Computed values

| crystal | space group | functional | remark | net magnetic moment [μB per formula unit] |
|---|---|---|---|---|
| Ra<sub>4</sub>CuO<sub>5</sub> | I4/m, tetragonal | r2SCAN+rVV10 | - | 0.00 |
| NdMn<sub>7</sub>O<sub>12</sub> | Im-3, cubic | DFT-r2SCAN | 4f moments left out | 28.0 |